Simulation summary

| Crystal | Symmetry | System | lab value | Functional | Remark | Calculated electronic band gap [eV] |
|---|---|---|---|---|---|---|
| LaNi2B2 | I4/mmm | - | - | DFT-r2SCAN | - | 0.00 |
| FePt | Pmma | - | FePt (P4/mmm): band gap 0 eV (metallic, no gap) | DFT-r2SCAN | - | 0.00 |
| Na$_{2}$NiO$_{3}$ | C2/m | - | - | DFT-HSE06 | - | 2.43 |
| Ir$_{4}$SbAs$_{3}$Te$_{4}$ | Cm | - | - | DFT-HSE06 | doubtful | 0.52 |
| Re$_{9}$C$_{2}$N | P$\bar{6}$2m | - | - | rVV10 | - | 0.00 |
| InGa$_{3}$As$_{2}$Sb$_{2}$ | R3m | -1.5% equibiaxial strain in (11$\bar{2}$0) | - | DFT-r2SCAN | - | 0.00 |
| MgCoTi(AsO₄)₃ | R3c | - | - | r2SCAN+U | - | 1.82 |
| TiHfSb | I4mm | on the lattice of TiNbSb | - | r2SCAN+SOC | - | 0.00 |
| CaIrO3-type Al$_{2}$O$_{3}$ | Cmcm | - | Al2O3 (α, R-3c): band gap 8.7 eV (single crystal) | DFT-HSE06 | - | 6.49 |
| MnIn2VCl6 | P-1 | - | - | DFT-HSE06 | - | 3.32 |
| Ba$_{2}$PCl | R$\bar{3}$m | - | - | rSCAN | - | 1.42 |
| Ca$_{2}$CdSeO$_{6}$ | R3 | lattice fixed to that of Ca$_{2}$CdTeO$_{6}$ | - | SCAN+rVV10 | - | 1.47 |
| Mg$_{2}$Co$_{3}$Si | P6$_{3}$/mmc | - | - | DFT-r2SCAN | - | 0.00 |
| MnTcO$_{4}$Cl | C2/m | - | - | DFT-HSE06 | - | 2.36 |
| Cr$_{2}$TiNbN$_{4}$ | P2/m | moments aligned in the same direction | - | DFT-r2SCAN | - | 0.00 |
| SrYO$_{2}$I | I4mm | - | - | vdW-DF2 | - | 2.95 |
| GaCrTeO$_{6}$ | P4$_{2}$nm | - | - | DFT-HSE06 | - | 3.57 |
| HfZr$_{2}$Pt$_{4}$Bi$_{4}$ | Ama2 | - | - | DFT-HSE06 | - | 0.78 |
| Na$_{4}$MnTeO$_{6}$ | C2 | - | - | DFT-HSE06 | - | 2.67 |
| TlCuO | I-4m2 | - | - | DFT-HSE06 | - | 1.46 |
| Ba$_{3}$Zn$_{3}$In$_{8}$ | Immm | - | - | DFT-r2SCAN | - | 0.00 |
| InGa$_{2}$AlO$_{6}$ | C2/c | - | - | DD-r2SCANH with spin-orbit coupling | - | 5.21 |
| RbAg$_{2}$BiBr$_{6}$ | R3 | - | - | DFT-HSE06 | - | 3.15 |
| Cd$_{2}$SSe | Pmn2$_{1}$ | - | - | r2SCANh | - | 1.75 |